formula, symmetry, system, functional, remark, result
TiW(110) [bcc (110)]/cubic C(110) interface, -, -, r²SCAN+rVV10 with HSE06 band edges, this method failed a lab check: a barrier's change between two metals on one substrate, n-type Schottky barrier height 4.25 eV; p-type Schottky barrier height 1.05 eV
barium zinc tin chloride BaZn₂SnCl₈, P3̄, -, r²SCAN+rVV10, -, calculated smallest valence-to-conduction band separation at the same k-point 3.86 eV; calculated E_g^SOC 3.53 eV
Ga₄SnSb₂Se, I4̄2m, for T = 300 K, r²SCAN+rVV10, -, κ_ph 11 W/m·K; isotope-pure lattice thermal conductivity (LTC) 11 W/m·K; phonon thermal conductivity κ_ph in grains of size 100 nm 4.9 W/m·K; lattice component of thermal diffusivity 7.6 mm²/s; isochoric volumetric heat capacity 1.44 MJ/(m³ K); heat-capacity-weighted anharmonic linewidth (% of frequency) 0.78
Co2Te3O8, C2/c, -, hybrid DFT (HSE06), -, high-frequency dielectric constant ε_∞ 4.01; RI 2.00; Δn 0.211; reflectance R (hν < E_g) 0.112; electronic polarizability 22.9 Å³ per formula unit